Simulation summary

crystal  symmetry  functional  VB1–VB2 splitting [eV]
MgCd2Se3  Imm2, no. 44  r2SCAN+rVV10  0.00
Rb5PSe4F2  Amm2, no. 38  r2SCAN+rVV10  0.10
RhIr(BO3)2  R-3, no. 148  r²SCAN  0.06
KSrY(BO3)2  P21/m  r²SCAN  0.14
C6H8FeN4O3  P-1, no. 2  r2SCAN+rVV10  0.01
Na2CaPbCl8  P2/m, no. 10  r2SCAN+rVV10  0.18
AgPdRhO4  Imma, no. 74  r²SCAN  0.00
FrLiTe  P4/nmm, no. 129  r2SCAN+rVV10  0.00
LaCuBr4  C2/c, no. 15  r2SCAN+rVV10  0.11
PmTb3S6  P2_1/m, no. 11  r²SCAN  0.35
Tl2TaSCl5  I4mm  r2SCAN+rVV10  0.01
Pb9(ClO4)2F16  R-3, no. 148  r2SCAN+rVV10  0.08